DFT (r2SCAN) run on Al3GaO6 (P-1) finished: 1D u_rms(Ga) at 298 K = 0.058 angstrom, 1D u_rms(Al) at 298 K = 0.059 angstrom, 1D u_rms(O) at 298 K = 0.065 angstrom
DFT (r2SCAN) run on Ca2Ba3Si2N6 (C2/c) finished: 1D u_rms(Ba) at 298 K = 0.092 angstrom, 1D u_rms(Ca) at 298 K = 0.090 angstrom, 1D u_rms(Si) at 298 K = 0.071 angstrom, 1D u_rms(N) at 298 K = 0.092 angstrom
DFT (r2SCAN) run on RbSm3F10 (Fm-3m) finished: 1D u_rms(Rb) at 298 K = 0.134 angstrom, 1D u_rms(Sm) at 298 K = 0.072 angstrom, 1D u_rms(F) at 298 K = 0.111 angstrom
DFT (r2SCAN) run on AlSc3N2 (P63/mmc) finished: 1D u_rms(Sc) at 298 K = 0.060 angstrom, 1D u_rms(Al) at 298 K = 0.115 angstrom, 1D u_rms(N) at 298 K = 0.065 angstrom
DFT (r2SCAN) run on SrZrP2O8 (P-1) finished: 1D u_rms(Sr) at 298 K = 0.101 angstrom, 1D u_rms(Zr) at 298 K = 0.068 angstrom, 1D u_rms(P) at 298 K = 0.072 angstrom, 1D u_rms(O) at 298 K = 0.098 angstrom
DFT (r2SCAN) run on trigonal LiKSO4 finished: 1D u_rms(K) at 298 K = 0.139 angstrom, 1D u_rms(Li) at 298 K = 0.128 angstrom, 1D u_rms(S) at 298 K = 0.103 angstrom, 1D u_rms(O) at 298 K = 0.164 angstrom
r2SCAN+U run on SnNiSbO6 (C2/c) finished: 1D u_rms(Ni) at 298 K = 0.091 angstrom, 1D u_rms(Sn) at 298 K = 0.067 angstrom, 1D u_rms(Sb) at 298 K = 0.062 angstrom, 1D u_rms(O) at 298 K = 0.079 angstrom
r2SCAN+U run on NiCaF6 (R-3) finished: 1D u_rms(Ca) at 298 K = 0.134 angstrom, 1D u_rms(Ni) at 298 K = 0.106 angstrom, 1D u_rms(F) at 298 K = 0.159 angstrom
r2SCAN+rVV10 run on EuAl2Se4 (Cccm) finished: 1D u_rms(Eu) at 298 K = 0.115 angstrom, 1D u_rms(Al) at 298 K = 0.101 angstrom, 1D u_rms(Se) at 298 K = 0.102 angstrom
r2SCAN+U run on NiGeB2O6 (R-3) finished: 1D u_rms(Ni) at 298 K = 0.062 angstrom, 1D u_rms(Ge) at 298 K = 0.052 angstrom, 1D u_rms(B) at 298 K = 0.062 angstrom, 1D u_rms(O) at 298 K = 0.065 angstrom
DFT (r2SCAN) run on Al2Se3 (Cc) finished: 1D u_rms(Al) at 298 K = 0.104 angstrom, 1D u_rms(Se) at 298 K = 0.109 angstrom
r2SCAN+U run on AlFeCa2O5 (Ima2) finished: 1D u_rms(Ca) at 298 K = 0.086 angstrom, 1D u_rms(Fe) at 298 K = 0.072 angstrom, 1D u_rms(Al) at 298 K = 0.064 angstrom, 1D u_rms(O) at 298 K = 0.086 angstrom
DFT (r2SCAN) run on SrPd(PO4)2 (C2/c) finished: 1D u_rms(Sr) at 298 K = 0.093 angstrom, 1D u_rms(Pd) at 298 K = 0.063 angstrom, 1D u_rms(P) at 298 K = 0.070 angstrom, 1D u_rms(O) at 298 K = 0.093 angstrom
DFT (r2SCAN) run on W2ScAgO8 (C2/c) finished: 1D u_rms(Ag) at 298 K = 0.103 angstrom, 1D u_rms(Sc) at 298 K = 0.079 angstrom, 1D u_rms(W) at 298 K = 0.071 angstrom, 1D u_rms(O) at 298 K = 0.091 angstrom
DFT (r2SCAN) run on Ga4CaBaO8 (P-31m) finished: 1D u_rms(Ba) at 298 K = 0.103 angstrom, 1D u_rms(Ca) at 298 K = 0.079 angstrom, 1D u_rms(Ga) at 298 K = 0.075 angstrom, 1D u_rms(O) at 298 K = 0.122 angstrom
DFT (r2SCAN) run on Sn3La5Br (P63/mcm) finished: 1D u_rms(La) at 298 K = 0.103 angstrom, 1D u_rms(Sn) at 298 K = 0.101 angstrom, 1D u_rms(Br) at 298 K = 0.098 angstrom